{"compound": "Al₂CO", "space_group": "P4̄m2, No. 115", "method": "DFT-PBEsol", "bulk modulus [GPa]": 156}
{"compound": "Tl₂YPuS₄", "space_group": "P2/m, No. 10", "method": "r2SCAN+rVV10", "average Bader charge of Tl [e]": 0.60, "average Bader charge of Y [e]": 2.01, "average Bader charge of Pu [e]": 1.81, "average Bader charge of S [e]": -1.26}
{"compound": "CdZnAsI", "space_group": "R3m, No. 160", "method": "r2SCAN+rVV10", "volume per atom [Å3/atom]": 28.8}
{"compound": "Ti₄WCo₃(110) slab", "space_group": "P4/mmm, No. 123", "system": "slab thickness = 6.4 Å", "method": "DFT (r2SCAN)", "work function [eV]": 4.39}
{"compound": "SrY₂Si₃O₁₀", "space_group": "P1̄, No. 2", "system": "Oᵢ", "method": "r2SCAN with HSE06 band edges", "remark": "further charges may be stable", "ZPL of the conduction-band-to-defect transition (initial charge state -1) [eV]": 3.98, "structural relaxation energy after a defect of charge -1 captures an electron [eV]": 2.31, "vertical emission energy for radiative electron capture by the -1 state [eV]": 1.67, "full width at half maximum of the emission band at 300 K for electron capture at charge -1 [eV]": 1.00}
{"compound": "ZnV₃O(PO₄)₃", "space_group": "P2₁, No. 4", "method": "r2SCAN+U", "volume per atom [Å3/atom]": 12.0}
{"compound": "Bi₂O₃(100) slab", "space_group": "I2₁3, No. 199", "method": "DFT (r2SCAN)", "remark": "perhaps lowered by a distortion", "surface energy per unit area [J m⁻²]": 0.51}
{"compound": "TmAcWO₆", "space_group": "P312, No. 149", "system": "Zr_Ac", "method": "r2SCAN with HSE06 band edges", "remark": "further charges may be stable", "PL band width W(300 K) for hole capture by the 0 state [eV]": 0.71}
{"compound": "ScAg2Al", "space_group": "Fm-3m", "method": "DFT (r2SCAN)", "elastic constant C11 [GPa]": 121, "elastic constant C12 [GPa]": 96.5, "elastic constant C44 [GPa]": 61.2}
{"compound": "ScPdAgZn", "space_group": "F4̄3m, No. 216", "method": "DFT (r2SCAN)", "elastic constant C11 [GPa]": 135, "elastic constant C12 [GPa]": 107, "elastic constant C44 [GPa]": 47.9}
{"compound": "luzonite (Cu₃AsS₄)", "method": "r2SCAN+SOC", "remark": "The undoped crystal's own electrons and holes change the coefficient by 10 μV/K or more up to 10²⁰ per cm³ at 300 K, up to 10²⁰ at 600 K and up to 10²¹ at 900 K, and the second set's often at heavier doping and lower temperature too. Those values hang on the overlap, and on giving electrons and holes the same relaxation time. r2SCAN can close a real gap. HSE06 gives these bands a gap of 0.72 eV", "ratio of a-axis electrical conductivity to relaxation time at 300 K without doping [×10¹⁸ per Ω m s]": 2.2, "ratio of a-axis electrical conductivity to relaxation time at 600 K without doping [×10¹⁸ per Ω m s]": 6.8, "ratio of a-axis electrical conductivity to relaxation time at 900 K without doping [×10¹⁸ per Ω m s]": 13, "σc/τ (undoped, 300 K) [×10¹⁸ per Ω m s]": 2.0, "σc/τ (undoped, 600 K) [×10¹⁸ per Ω m s]": 5.7, "σc/τ (undoped, 900 K) [×10¹⁸ per Ω m s]": 10}
{"compound": "Zr₂Fe", "space_group": "Cmcm, No. 63", "method": "optB88-vdW", "magnetization M [μB/atom]": 0.03}
{"compound": "Pt₄S₃Se₅", "space_group": "Cm, No. 8", "method": "r2SCAN+D3(BJ)", "enthalpy of formation [eV/atom]": -0.46}
{"compound": "ZnCoP₂O₇", "space_group": "P2₁/c, No. 14", "method": "r2SCAN+U", "magnetization M [μB/atom]": 0.00}
{"compound": "Co₂Ag₂Cu₃", "space_group": "Cm, No. 8", "method": "DFT (r2SCAN)", "D(E) averaged from about 0.4 eV below to about 0.4 eV above EF [states/eV per atom]": 0.520, "spin polarisation in the vicinity of the Fermi level [%]": -50.33, "largest single-site spin moment (m_max) [Bohr magnetons]": 1.981}
{"compound": "MgIn₂Sn₆", "space_group": "C2/m, No. 12", "method": "DFT (r2SCAN)", "opaque-surface solar absorptance α_sol [%]": 49, "T_lum (film thickness 10 nm) [%]": 20, "hyperbolic window width [eV]": 0.00, "average interband ε₂ between 800 and 2500 nm": 17}